First-principles data

- niobium(V) oxide (C2), hole carriers: r²SCAN + spin-orbit coupling Seebeck coefficient S at T = 300 K and doping concentration 1e+18 cm⁻³ 562 uV/K, Seebeck coefficient S at T = 300 K and doping concentration 1e+19 cm⁻³ 364 uV/K, Seebeck coefficient S at T = 300 K and doping concentration 1e+20 cm⁻³ 178 uV/K, Seebeck coefficient S at T = 300 K and doping concentration 1e+21 cm⁻³ 55 uV/K
- elemental silver (R-3m): r²SCAN bare conduction-electron plasma energy Ep 9.20 eV, plasmonic figure of merit −ε′/ε″ at 633 nm 7.1, opaque-surface solar absorptance α_sol 8 %, luminous transmittance of a 10 nm thick film 54 %, interband ε2 averaged over 800–2500 nm 1.5 [lab value: Ag (Fm-3m): plasma energy 9 eV (approximate, Drude plasma energy)]
- LaY2F3At6 (Cm): PET-MAD-S 1.6+D3(BJ) (machine-learned potential) lowest zone-centre optic mode frequency (negative when imaginary) 41.48 cm⁻¹
- CuFeF6 (Fm-3m): r²SCAN+U total magnetic moment per atom 0.4 μB/atom
- C7H9AuCl2N (C2/m): HSE computed band gap 2.4 eV
- ScAlCO (P63mc), Sc vacancy: r²SCAN with HSE06 band edges (remark: further charges may be stable) emission bandwidth at 300 K for electron capture by a center of charge +3 0.48 eV
- IrPt2Ga8 (C2/m): r²SCAN lightness (L*) 77, CIELAB a* 0.00, CIELAB yellow-blue coordinate b* 0.00, chroma in the CIE L*a*b* colour space 0.00
- Sc4AgCu2Zn (R-3m): LDA atomic volume 17 Å³ per atom
- Y3Al4Si6 (P-3m1): r²SCAN B0 85 GPa
- Li2EuGeS4 (100) (I-42m), slab thickness = 6.5 Å: HISS (remark: doubtful: it includes the strain energy of another functional's geometry) surface formation energy 0.4 J/m^2
- monoclinic gallium(III) oxide, S_O-Ga_i pair: r²SCAN (remark: S_O–Ga_i(+7) may not be converged; S_O–Ga_i(+5) may not be converged) (7+/5+) level relative to the valence band maximum -0.52 eV
- La2Pt4GeSi3 (P-4m2): r²SCAN Fermi-level DOS including spin-orbit effects 0.47 per eV per atom
- La2PdZn2 (C2/m): r²SCAN abs. cross section per particle volume (small sphere in water, 400–700 nm) 23 μm²/μm³, abs. cross section per particle volume (small sphere in water, 700–1350 nm) 4.8 μm²/μm³
- FeTaTe3 (P21/m): r²SCAN+rVV10 (remark: without LO-TO splitting) top zone-centre optical mode 269 cm⁻¹
- LuNpO4 (P4/mmm): HSE computed smallest valence-to-conduction band separation at the same k-point 2.52 eV
- Al2Ta6O11 (P-3m1): r²SCAN total magnetic moment per atom 0.0 μB/atom